| crystal | symmetry | method | result |
|---|---|---|---|
| filled skutterudite Ru4PrAs12 | - | DFT (r2SCAN) | volume of the conventional unit cell 623.2 Å³; number of formula units Z 2 |
| CdZn2Se3 | P63mc | Stillinger-Weber (force field) | volume of the conventional unit cell 291.6 Å³; number of atoms in the cell 12 |
| SnGeSe2 | Pmc21, #26 | rVV10 | volume of the conventional unit cell (8 atoms) 215.5 Å³; volume per atom 26.94 Å³ |
| Ba6S5Te | C2/m, #12 | PET-OMAD-S (machine-learned potential) | volume of the conventional unit cell (Z = 2) 804.2 Å³ |
| Sn2Co | I4/mcm, #140 | DFT (r2SCAN) | volume of the conventional unit cell (Z = 4) 217.8 Å³ |
| Ag3Hg2In3Te8 | P-4 | PET-MAD-S 1.6 (machine-learned potential) | volume of the conventional unit cell (Z = 1) 550.8 Å³ |
| SnCoSb | F-43m, #216 | DFT (PBEsol) | volume of the conventional unit cell 233.3 Å³; number of formula units Z 4; volume per atom 19.44 Å³ |
| YbTlI3 | R-3, #148 | DFT (r2SCAN) | volume of the conventional unit cell (hexagonal axes) 1447 Å³; number of formula units Z 6 |